DFT results

DD-RSH-CAM gives Vac_{S} in 4H-tin disulfide (Wyck. 2a, frac. coords. 0 0 0.12) (remark: further charges may be stable) a (2+/+) double donor level above the valence band of 1.49 eV, a (2+/+) double donor level below the conduction band of 1.04 eV, a (+/0) donor level above the valence band of 1.56 eV and a (+/0) donor level below the conduction band of 0.97 eV.
r2SCAN predicts that SrIrPdSi2 (space group I-4m2) has a ρλ figure of merit along the worst transport axis of 18.5 ×10⁻¹⁶ Ω m².
r2SCAN+rVV10 and r2SCAN gives La4Bi2S9 (space group Pnma) a dimensionless Fröhlich coupling strength for electrons of 1.39, a binding energy of the electron polaron of 47 meV, a polaron-renormalized electron effective mass of 1.0 m_0, a Fröhlich α (holes) of 1.72, an E_b (hole polaron) of 59 meV and a hole polaron effective mass of 1.5 m_0.
r2SCAN predicts that monoclinic Ce₂UPu₃P₆ (space group C2/m, no. 12) has a minimum Pu–P interatomic distance of 2.86 Å, a minimum U–P interatomic distance of 2.86 Å and a minimum Ce–P interatomic distance of 2.90 Å.
r2SCAN predicts that K2AuTeO6 (space group C2/m) has a magnetic polarization J of 0.077 T and a spin polarization P at the Fermi energy of -98 %.
r2SCAN predicts that tetragonal Y₅Cu (space group P4/mmm, no. 123) has a largest local spin moment inside an integration sphere of 0.29 Bohr magnetons.
r2SCAN gives CsTcH2F8 (space group P-1) a Curie-Weiss temperature θ_CW of 0.78 K.
r2SCAN predicts that tetragonal Nb₄Rh₅Bi₅ (space group I4̄, no. 82) has an E above hull of 0.0 meV/atom, a cohesive energy E_c of 4.92 eV/atom, a theoretical density of 10.47 g/cm³ and a formation energy per atom including spin-orbit coupling of -0.274 eV/atom.